Simulation summary

According to DFT (r2SCAN), CaGa4La (space group Immm) has an EFG tensor eigenvalue V_zz for Ca of -1.05 ×10²¹ V/m², a Ca-site field-gradient asymmetry parameter of 0.11, a magnitude of e²qQ/h at the Ca site of 1.04 MHz, a highest-frequency Ca NQR line of 0.222 MHz, an EFG tensor eigenvalue V_zz for La of -3.14 ×10²¹ V/m² and a La-site field-gradient asymmetry parameter of 0.05.